Calculated properties

compound, symmetry, theory, remark, result
OsBa2O5, #62, r2SCAN, -, magnetic moment 0.00 μB/formula unit
Ga8TmGd7O24, #8, r2SCAN, 4f moments left out; the magnetic order is undecided, magnetic moment 7.00 μB per formula unit
Cu6FeO8, Fm-3m, r2SCAN, -, magnetic moment 3.97 μB/formula unit
Fe3MnCa6O12, #5, PBE+U, another spin order may be lower, total spin moment 0.99 μB/formula unit
Ni8Co4Fe, #12, r2SCAN, -, total spin moment 15.85 μB per formula unit
Zr2HCl6, #38, optB86b-vdW, -, total magnetic moment per formula unit 0.00 μB
wurtzite AlP, -, r2SCAN, -, net magnetic moment 0.00 μB per formula unit
NbOCl3, Cc, r2SCAN+rVV10, -, total spin moment 0.00 μB/formula unit
AlCo2, #123, r2SCAN, -, total magnetic moment 2.50 μB/formula unit
Mg3CaSiN4, #88, HSE06, -, net moment per formula unit 0.00 μB
Al2FeNb6, #189, r2SCAN, -, total magnetic moment 0.42 μB/formula unit
AuSr2As, #225, PBE, -, total spin moment per formula unit 0.00 μB